Simulation summary

[DFT (PBEsol)] Y3Sb2Se (space group P-3m1): unit cell volume = 160.5 Å³, number of atoms in the cell = 6
[DFT (PBE)] rhombohedral Sm4Ni9Ge2Si3 (space group R-3m, No. 166): unit cell volume (hexagonal axes) = 826.7 Å³, number of formula units Z = 3, volume per atom = 15.31 Å³
[r²SCAN+rVV10] tetragonal CaPr2Te4 (space group I-42d, No. 122): unit cell volume = 878.1 Å³, number of atoms in the cell = 28, volume per atom = 31.36 Å³
[PET-OMat-S (machine-learned potential)] orthorhombic ordered Zr0.5Ti0.5Ni2 (space group Cmmm, No. 65): unit cell volume (12 atoms) = 161.6 Å³
[DFT (PBE)] LaMoSb3 (space group Pbcm): unit cell volume = 523.3 Å³, number of atoms in the cell = 20, volume per atom = 26.17 Å³
[DFT (r2SCAN)] monoclinic zinc metasilicate (space group P2_1, No. 4): unit cell volume (Z = 4) = 262.0 Å³, volume per atom = 13.10 Å³
[N12] rhombohedral LuInSe2 (space group R3m, No. 160): unit cell volume (hexagonal axes, 12 atoms) = 321.2 Å³
[revPBE] rock-salt stannous sulfide: unit cell volume = 207.5 Å³, number of atoms in the cell = 8, volume per atom = 25.94 Å³
[PET-OMat-S (machine-learned potential)] orthorhombic CuFeCoSnGe (space group Pmma, No. 51): unit cell volume (Z = 2) = 143.7 Å³
[r²SCAN+rVV10] monoclinic NbVSe5 (space group P2_1/m, No. 11): unit cell volume = 304.2 Å³, number of atoms in the cell = 14, volume per atom = 21.73 Å³
[DFT (r2SCAN)] Ge2Te3 (space group C2/m): unit cell volume = 778.8 Å³, number of atoms in the cell = 20
[DFT (PBEsol)] rhombohedral Mg2TiHfO6 (space group R3, No. 146): unit cell volume (hexagonal axes) = 324.1 Å³, number of formula units Z = 3, volume per atom = 10.80 Å³
[r²SCAN+rVV10] PbBr3 (space group C2/m): unit cell volume = 561.8 Å³, number of formula units Z = 4
[DFT (r2SCAN)] tetragonal Au4In2SnBi3Sb2 (space group I-42m, No. 121): unit cell volume = 639.2 Å³, number of formula units Z = 2
[DFT (r2SCAN)] CdCu3O4 (space group Pm-3n): unit cell volume (Z = 2) = 170.8 Å³
[r²SCAN+rVV10] rhombohedral KNdTe2 (space group R-3m, No. 166): unit cell volume (hexagonal axes, 12 atoms) = 444.5 Å³
[r²SCAN+rVV10] gallium monoarsenide: unit cell volume = 180.0 Å³, number of atoms in the cell = 8
[DFT (r2SCAN)] orthorhombic CrIr (space group Cmmm, No. 65): unit cell volume (8 atoms) = 102.8 Å³, volume per atom = 12.85 Å³
[DFT (r2SCAN)] hexagonal Nb4ZnSnC2 (space group P-6m2, No. 187): unit cell volume = 121.5 Å³, number of formula units Z = 1, volume per atom = 15.19 Å³
[DFT (PBE)] tetragonal ordered K0.5Na0.5Au (space group P4/mmm, No. 123): unit cell volume (4 atoms) = 107.5 Å³
[LAK] trigonal caesium antimony bromide (space group P-3m1, No. 164): unit cell volume = 537.7 Å³, number of formula units Z = 1
[DFT (PBEsol)] tetragonal TiNi5P (space group P4/mmm, No. 123): unit cell volume (7 atoms) = 80.02 Å³
[PET-OMat-S (machine-learned potential)] tetragonal Zr4Mn3Rh (space group P4/mmm, No. 123): unit cell volume (Z = 1) = 132.8 Å³, volume per atom = 16.60 Å³
[AM05] Rb2Zn3(SeO3)4 (space group P21/c): unit cell volume (Z = 4) = 1567 Å³, volume per atom = 18.65 Å³
[DFT (r2SCAN)] hexagonal RhIr2Sn3 (space group P6_3/mmc, No. 194): unit cell volume = 231.6 Å³, number of atoms in the cell = 12
[DFT (PBEsol)] tetragonal Ni2AuCu (space group P4mm, No. 99): unit cell volume = 49.36 Å³, number of formula units Z = 1
[MACE-MPA-0 (machine-learned potential)] Cs2SnPbCl6 (space group P4/mmm): unit cell volume (10 atoms) = 369.0 Å³
[MACE-MPA-0 (machine-learned potential)] tetragonal Ti2MoPd (space group P4/mmm, No. 123): unit cell volume = 63.46 Å³, number of atoms in the cell = 4
[DFT (r2SCAN)] tetragonal dimagnesium silicate (space group I4/mmm, No. 139): unit cell volume (14 atoms) = 127.3 Å³
[DFT (PBEsol)] hexagonal dinickel phosphide (space group P-62m, No. 189): unit cell volume (9 atoms) = 96.82 Å³, volume per atom = 10.76 Å³
[DFT (r2SCAN)] hexagonal Cu3ScIr2O6 (space group P6_3/mcm, No. 193): unit cell volume = 290.6 Å³, number of formula units Z = 2
[DFT (PBEsol)] orthorhombic SrAu2Al (space group Cmcm, No. 63): unit cell volume = 369.0 Å³, number of formula units Z = 4